Computed values

1. rhombohedral Sr6YSc(BO3)6 (R-3): r²SCAN isochoric heat capacity CV at T = 50 K 102 J/(mol K), isochoric heat capacity CV at T = 100 K 262 J/(mol K), isochoric heat capacity CV at T = 200 K 445 J/(mol K), isochoric heat capacity CV at T = 298 K 544 J/(mol K), isochoric heat capacity CV at T = 600 K 691 J/(mol K), isochoric heat capacity CV at T = 1000 K 752 J/(mol K)
2. cubic ScRh3 (Pm-3m): r²SCAN constant-pressure heat capacity at room temperature 98.8 J/(mol K), specific heat capacity at room temperature 0.279 J g⁻¹ K⁻¹, electronic heat capacity 2.4 J/(mol K)
3. hexagonal LaNi3Cu2 (P6/mmm): PBEsol+DMFT γ 12.090 mJ/(mol K²); vs observed: Sommerfeld coefficient = 16.14 mJ/(mol K²) (Haucke compound, polycrystal, low-temperature calorimetry)
4. trigonal PtRu2O6 (P-3m1): r²SCAN vibrational entropy at 50 K 6.3 J/(mol K), vibrational entropy at 100 K 27.9 J/(mol K), vibrational entropy at 200 K 84.6 J/(mol K), vibrational entropy at 298 K 140.4 J/(mol K), vibrational entropy at 600 K 270.0 J/(mol K), vibrational entropy at 1000 K 378.0 J/(mol K)
5. tetragonal TaMnRuAl (P4mm): r²SCAN energy above the convex hull 120 meV atom⁻¹, cohesion energy 5.69 eV atom⁻¹, N(EF) 0.43 per eV per atom, unrenormalised electronic heat capacity coefficient 4.04 mJ/(mol K²), density 10.48 g/cm³, DFT+SOC formation energy -0.422 eV atom⁻¹
6. trigonal Zr2N2Te (P-3m1): r²SCAN energy above the convex hull 5 meV atom⁻¹, cohesion energy 6.29 eV atom⁻¹, N(EF) 0.11 per eV per atom, unrenormalised electronic heat capacity coefficient 1.25 mJ/(mol K²), density 6.69 g/cm³, DFT+SOC formation energy -1.645 eV atom⁻¹
7. LaSeCl (Pnma): r2SCAN+rVV10 vibrational entropy at 50 K 12.6 J/(mol K), vibrational entropy at 100 K 40.5 J/(mol K), vibrational entropy at 200 K 83.1 J/(mol K), vibrational entropy at 298 K 111.0 J/(mol K), vibrational entropy at 600 K 162.0 J/(mol K), vibrational entropy at 1000 K 200.1 J/(mol K)
8. SrLaAuSn (F-43m): r²SCAN energy above the convex hull 51 meV atom⁻¹, cohesion energy 3.93 eV atom⁻¹, N(EF) 0.04 per eV per atom, unrenormalised electronic heat capacity coefficient 0.40 mJ/(mol K²), density 7.53 g/cm³, DFT+SOC formation energy -0.819 eV atom⁻¹
9. amorphous C35H34Si31 at 2.326 g/cm³: r2SCAN+rVV10 (remark: a learned potential made the glass) phonon entropy Sph (T = 300 K) 0.967 k_B per atom, zero-point vibrational energy 164 meV atom⁻¹
10. Li2RuF6 (P42/mnm): r²SCAN vibrational entropy at 50 K 10.8 J/(mol K), vibrational entropy at 100 K 44.1 J/(mol K), vibrational entropy at 200 K 122.4 J/(mol K), vibrational entropy at 298 K 188.1 J/(mol K), vibrational entropy at 600 K 327.6 J/(mol K), vibrational entropy at 1000 K 438.3 J/(mol K)
11. rhombohedral Ag6InGa12 (R-3m): r²SCAN energy above the convex hull 86 meV atom⁻¹, cohesion energy 2.75 eV atom⁻¹, N(EF) 0.31 per eV per atom, unrenormalised electronic heat capacity coefficient 14.1 mJ/(mol K²), density 7.42 g/cm³
12. monoclinic NiSbAs (P2/m): r²SCAN energy above the convex hull 61 meV atom⁻¹, cohesion energy 3.53 eV atom⁻¹, N(EF) 0.39 per eV per atom, unrenormalised electronic heat capacity coefficient 2.73 mJ/(mol K²), density 7.55 g/cm³, DFT+SOC formation energy -0.175 eV atom⁻¹
13. tetragonal Hf5Mn4Cu (P4/mmm), -1.2% [110] uniaxial strain: PBEsol+DMFT γ 44.19 mJ/(mol K²)
14. Cr4GaAl (P4/mmm): r²SCAN cohesion energy 3.51 eV atom⁻¹, N(EF) 0.17 per eV per atom, unrenormalised electronic heat capacity coefficient 2.40 mJ/(mol K²), density 6.29 g/cm³
15. Nb2V3Ru (R-3m): r²SCAN energy above the convex hull 0.0 meV atom⁻¹, cohesion energy 5.78 eV atom⁻¹, N(EF) 0.72 per eV per atom, unrenormalised electronic heat capacity coefficient 10.26 mJ/(mol K²), density 8.02 g/cm³
16. orthorhombic Ti3Nb3Si4 (Amm2): r²SCAN energy above the convex hull 0.0 meV atom⁻¹, cohesion energy 6.02 eV atom⁻¹, N(EF) 0.31 per eV per atom, unrenormalised electronic heat capacity coefficient 7.4 mJ/(mol K²), density 5.75 g/cm³
17. rhombohedral Ni8Ga7Ge (R3), double counting: fixed, bands: r2scan, kelvin: 600: r2SCAN+DMFT at 600 K with a fixed double counting magnetic-ion contribution to the states at the poorer edge of the DMFT gap (0 if there is no gap or a wide band sets it) 0.00 %, electronic heat capacity coefficient by DMFT 8 mJ/(mol K²)
18. amorphous Hf51Al26Ti23 oxide: r2SCAN+rVV10 (remark: a learned potential made the glass) phonon entropy Sph (T = 300 K) 2.15 k_B per atom, zero-point vibrational energy 74.9 meV atom⁻¹
19. Lu7Ni2Te2 (Imm2): r²SCAN energy above the convex hull 0.0 meV atom⁻¹, cohesion energy 4.72 eV atom⁻¹, N(EF) 0.69 per eV per atom, unrenormalised electronic heat capacity coefficient 18.0 mJ/(mol K²), density 9.91 g/cm³, DFT+SOC formation energy -0.703 eV atom⁻¹
20. cubic Mo3CoPtN (P213): r²SCAN energy above the convex hull 0.0 meV atom⁻¹, cohesion energy 5.67 eV atom⁻¹, N(EF) 0.72 per eV per atom, unrenormalised electronic heat capacity coefficient 10.20 mJ/(mol K²), density 12.03 g/cm³, DFT+SOC formation energy -0.325 eV atom⁻¹
21. monoclinic RbNbOBr4 (C2): r2SCAN+rVV10 vibrational entropy at 50 K 53.2 J/(mol K), vibrational entropy at 100 K 123.2 J/(mol K), vibrational entropy at 200 K 219.1 J/(mol K), vibrational entropy at 298 K 282.1 J/(mol K), vibrational entropy at 600 K 398.3 J/(mol K), vibrational entropy at 1000 K 486.5 J/(mol K)
22. orthorhombic Hf4NbGe4 (Pnma), element: Ge: PBEsol, harmonic ω_upper/ω_lower for the first phonon band gap (PBEsol, 1 if none) 1.05, harmonic ZPVE at the GGA-PBEsol level 30.4 meV atom⁻¹, S_vib (298 K, PBEsol) 304.2 J/(mol K), Ge-projected mean phonon frequency from PBEsol 196 cm⁻¹, mean force constant of Ge (PBEsol) 179 N/m, DFT-PBEsol per-axis ⟨u²⟩^(1/2) of Ge at T = 0 K 0.037 angstrom
23. cubic Tl3VSe4 (I-43m): r2SCAN+rVV10 vibrational entropy at 50 K 112.8 J/(mol K), vibrational entropy at 100 K 209.6 J/(mol K), vibrational entropy at 200 K 328.0 J/(mol K), vibrational entropy at 298 K 403.2 J/(mol K), vibrational entropy at 600 K 539.2 J/(mol K), vibrational entropy at 1000 K 640.0 J/(mol K)
24. ScZn3 (P63/mmc): r2SCAN+rVV10, harmonic, at constant volume isochoric heat capacity at 298 K from r2SCAN harmonic lattice dynamics 94.8 J/(mol K)
25. tetragonal Y2NiGa10 (I4/mmm): r²SCAN energy above the convex hull 38 meV atom⁻¹, cohesion energy 3.60 eV atom⁻¹, N(EF) 0.20 per eV per atom, unrenormalised electronic heat capacity coefficient 6.1 mJ/(mol K²), density 6.58 g/cm³
26. orthorhombic VIr3 (Pmmn): r²SCAN energy above the convex hull 57 meV atom⁻¹, cohesion energy 7.01 eV atom⁻¹, N(EF) 0.58 per eV per atom, unrenormalised electronic heat capacity coefficient 5.48 mJ/(mol K²), density 18.88 g/cm³, DFT+SOC formation energy -0.498 eV atom⁻¹
27. orthorhombic DyCo3P2 (Pmmn): r²SCAN energy above the convex hull 3 meV atom⁻¹, N(EF) 0.43 per eV per atom, unrenormalised electronic heat capacity coefficient 6.06 mJ/(mol K²), density 8.62 g/cm³, net magnetic moment excluding 4f moments 1.12 μB per formula unit
28. orthorhombic BaAuIn2Sn (Imm2): r²SCAN energy above the convex hull 30 meV atom⁻¹, cohesion energy 3.30 eV atom⁻¹, N(EF) 0.41 per eV per atom, unrenormalised electronic heat capacity coefficient 4.80 mJ/(mol K²), density 8.07 g/cm³, DFT+SOC formation energy -0.609 eV atom⁻¹
29. trigonal Ca2SnSe3 (P-3m1): r2SCAN+rVV10 vibrational entropy at 50 K 31.2 J/(mol K), vibrational entropy at 100 K 91.2 J/(mol K), vibrational entropy at 200 K 178.8 J/(mol K), vibrational entropy at 298 K 235.2 J/(mol K), vibrational entropy at 600 K 337.8 J/(mol K), vibrational entropy at 1000 K 413.4 J/(mol K)
30. Nb6RuIr (Pm-3): r²SCAN energy above the convex hull 0.0 meV atom⁻¹, cohesion energy 6.87 eV atom⁻¹, N(EF) 0.53 per eV per atom, unrenormalised electronic heat capacity coefficient 9.92 mJ/(mol K²), density 10.37 g/cm³, DFT+SOC formation energy -0.376 eV atom⁻¹
31. CrB-type MoB: PBEsol+DMFT γ 2.314 mJ/(mol K²); vs observed: MoB (phase not stated): Sommerfeld coefficient = 2.32 mJ/(mol K²)
32. double perovskite Ba2GdNbO6 (I4/m): r²SCAN isochoric heat capacity CV at T = 50 K 57 J/(mol K), isochoric heat capacity CV at T = 100 K 118 J/(mol K), isochoric heat capacity CV at T = 200 K 181 J/(mol K), isochoric heat capacity CV at T = 298 K 210 J/(mol K), isochoric heat capacity CV at T = 600 K 238 J/(mol K), isochoric heat capacity CV at T = 1000 K 245 J/(mol K)